Computed values

| Formula | Symmetry | Case | Method | Remark | Result |
|---|---|---|---|---|---|
| InGaSe2I2 | Cm, monoclinic | -0.75% biaxial strain in the (010) plane | HSE06+D3(BJ) | - | volume 30.9 Å3/atom |
| Pb3Sn2Se2Te3 | C2/m, monoclinic | (100)-oriented surface, 19.1 Å film | GGA-PBEsol | - | E_vac − E_CBM 4.16 eV |
| CsYPuBr6 (cesium yttrium plutonium bromide) | P-31c, trigonal | - | HSE | - | calculated smallest valence-to-conduction band separation at the same k-point 1.70 eV |
| CaZnTeS | P3m1, trigonal | - | HSE | - | calculated smallest valence-to-conduction band separation at the same k-point 2.50 eV; calculated Eg (with SOC) 2.22 eV |
| Ta3NbCr8 | P3m1 | - | r²SCAN | - | smallest chromium–chromium separation d_min 2.39 Å; shortest Ta–Cr bond length 2.83 Å; shortest Nb–Cr bond length 2.84 Å |
| NaCl-type DySb | - | - | r2SCAN+rVV10 | - | density ρ 8.06 g/cm3; decomposition energy ΔEd (compound minus competing phases) -293 meV/atom; total DOS at the Fermi energy 0.11 per eV per atom |
| LiAlP2S6 | C2/c, monoclinic | - | r²SCAN | - | Li rms vibrational amplitude per axis at 0 K 10.4 pm; Li rms vibrational amplitude per axis at 300 K 16.9 pm; Al rms vibrational amplitude per axis at 0 K 5.5 pm; Al rms vibrational amplitude per axis at 300 K 10.7 pm; P rms vibrational amplitude per axis at 0 K 4.7 pm; P rms vibrational amplitude per axis at 300 K 9.8 pm |
| Na2Ca2WO6 (sodium calcium tungsten oxide) | C2/m, monoclinic | - | HSE | - | calculated VBM–CBM gap 4.99 eV |
| intermetallic Nb2Co2Pt | P4/mbm, tetragonal | - | r²SCAN | - | orbital-resolved DOS at EF for Nb 4d (eV⁻¹ per Nb atom) 0.41; orbital-resolved DOS at EF for Co 3d (eV⁻¹ per Co atom) 0.43; orbital-resolved DOS at EF for Pt 5d (eV⁻¹ per Pt atom) 0.21 |
| MgZnSnO4 | Imma | at 600 K | r²SCAN | - | frequency at which the normalised accumulated lattice thermal conductivity reaches 50% 67 cm⁻¹; frequency at which the normalised accumulated lattice thermal conductivity reaches 90% 195 cm⁻¹ |
| PbMgF6 (lead magnesium fluoride) | R-3, rhombohedral | at 300 K | r²SCAN | - | lattice thermal conductivity (kL) 4.9 W/mK; isotopically pure κph 4.9 W/mK; lattice thermal conductivity κL for 100 nm grains 3.7 W/mK; lattice contribution to the thermal diffusivity 1.9 mm²/s; CV per unit volume 2.54 MJ/(m³ K); heat-capacity-weighted anharmonic linewidth (% of frequency) 3.2 |
| Mn2CuSnGe (manganese copper tin germanide) | Pmma, orthorhombic | - | r²SCAN | - | formation energy from the elements -0.05 eV atom⁻¹ |
| Ni2MnTi3(PO4)6 | R3, rhombohedral | - | r2SCAN+U | - | formation energy from the elements -2.56 eV atom⁻¹ |
| PdBi3 | P2/c | - | r²SCAN | - | net spin moment 0.00 μB per atom |
| Sc2FeNiC (scandium iron nickel carbide) | P4/mmm, tetragonal | - | r2SCAN+SOC | - | orbital moment μL of Ni for spins parallel to the c axis 0.046 μB; μ_orb of Ni (spins ∥ a) 0.037 μB |
| Zn3NbAu4 | P4/mmm | - | DFT-LDA | doubtful: it includes the strain energy of another functional's geometry | formation energy from the elements -0.22 eV atom⁻¹ |